First-principles data

F6FeSn2 in P-1, No. 2 | r2SCAN+U+rVV10 | elastic constant C11 31.2 GPa | elastic constant C12 11.4 GPa | elastic constant C13 14.0 GPa | elastic constant C22 84.3 GPa | elastic constant C23 36.7 GPa | elastic constant C33 76.2 GPa